Simulation summary

Formula  Symmetry  Theory  Calculated bandgap energy [eV]
C4H4BBr  No. 18  HSE  2.56
Mg5VO6  No. 166  HSE  3.07
AuVTe4  P21/c  HSE  0.00
Y3RuTl3Ge2  P-62m  HSE  0.00